Simulation summary

Task: estimate the r2SCAN+rVV10 result for C₂₀H₁₂ClO₂PS (P1̄, No. 2).
Answer: energy above hull 210 meV/atom, cohesive energy 5.39 eV/atom and density 1.59 g/cm³

Task: estimate the r²SCAN result for HoMoO₄Cl (C2/m, No. 12) (T = 300 K).
Answer: median free path (heat carriers) 13 nm, median speed (heat carriers) 2.6 km/s and median lifetime (heat carriers) 4.5 ps

Task: estimate the r²SCAN result for a (131) slab of Co₂As (Amm2, No. 38) (outermost layer 0.5 As (out of CoAs), subsurface 2 As).
Answer: work function 4.69 eV

Task: estimate the r2SCAN+rVV10 result for a-Ti₀.₆₃Hf₀.₃₇O₂ (remark: a learned potential made the glass).
Answer: density 6.106 g/cm³, Young's modulus 126.106 GPa, mean coordination of the cations 5.910, mean bond length 2.004 Å and formation energy -3.448 eV/atom

Task: estimate the HSE06 + spin-orbit coupling result for valence-band holes in BaTi₄O₉ (Pmmn, No. 59) (remark: The holes are so heavy that they may hop rather than move in bands, which the calculation assumes).
Answer: Seebeck coefficient at 300 K (doping 1e+18 per cm³) 754 μV/K, Seebeck coefficient at 300 K (doping 1e+19 per cm³) 556 μV/K, Seebeck coefficient at 300 K (doping 1e+20 per cm³) 360 μV/K and Seebeck coefficient at 300 K (doping 1e+21 per cm³) 178 μV/K

Task: estimate the SCAN+rVV10 result for Ni₅SiAs (P4/mmm, No. 123).
Answer: formation energy -0.39 eV per atom

Q: What does r²SCAN give for ScHfZr₂P₄ (P2/m, No. 10)?
A: The states at Fermi level with spin-orbit coupling is 0.40 per eV per atom and the cohesive energy with spin-orbit coupling is 5.88 eV/atom.

Q: What does r2SCAN+rVV10 give for the (021) surface of AuTe2Cl (Cmcm) (ending in Cl over Te)?
A: The tensile surface stress averaged over directions is 0.7 N/m.

Task: estimate the r²SCAN result for VMo₅Cr₄ (P4/mmm, No. 123).
Answer: absorption of a small sphere in water (400 to 700 nm) 8.2 μm²/μm³ and absorption of a small sphere in water (700 to 1350 nm) 3.4 μm²/μm³

Q: What does r2SCAN with HSE06 band edges give for a vacancy on the Mg sublattice (V_Mg) in SrMg₃SiN₄ (I4₁/a, No. 88) (crystallographic site 16f, atomic coordinates (0.02, 0.41, 0.56))?
A: The zero phonon line (electron capture at charge -1) is 2.53 eV, the relaxation energy (electron capture at charge -1) is 0.71 eV, the mean phonon energy (electron capture at charge -1) is 68 meV, the lower bound on the Huang Rhys factor (electron capture at charge -1) is 10.4, the classical barrier to nonradiative capture (electron capture at charge -1) is 1.18 eV and the emission peak if radiative (electron capture at charge -1) is 1.82 eV.

Q: What does HSE06 give for HfAuAg (I4mm, No. 107)?
A: The formation energy is -0.29 eV per atom.

Task: estimate the r2SCAN+U result for Rh2O3(II)-type Fe₂O₃ (T = 300 K).
Answer: cubic forces at classical thermal displacements percent of harmonic 15, four phonon percent of heat carrying phonons scattering 4 and tunnelling percent of conductivity 8

Q: What does r²SCAN give for Ti₃Ir₂Ge₃ (P6̄2m, No. 189)?
A: The electrons per atom (filled shells, Ti 3d) is 2.9, the band centre from the Fermi level (filled shells, Ti 3d) is -2.29 eV, the electrons per atom (filled shells, Ir 5d) is 8.0, the band centre from the Fermi level (filled shells, Ir 5d) is -3.44 eV, the electrons per atom (filled shells, Ge 4s) is 1.4 and the band centre from the Fermi level (filled shells, Ge 4s) is -9.19 eV.

Task: estimate the HSE06 result for CdZn3Te4 (P-4m2) (+1.6% biaxial strain in the (001) plane, other dimensions held).
Answer: calculated smallest direct gap 1.854 eV

Q: What does r²SCAN give for Ca₄TaN₄ (P1̄, No. 2) (T = 600 K)?
A: The lattice thermal conductivity within one 100 nm grain (a) is 2.2 W/(m K), the lattice thermal conductivity within one 100 nm grain (b) is 2.1 W/(m K) and the lattice thermal conductivity within one 100 nm grain (c) is 1.9 W/(m K).

Task: estimate the r2SCAN+U result for CuMn₂(AsO₄)₂ (P1̄, No. 2).
Answer: energy above hull 0.0 meV/atom and density 4.53 g/cm³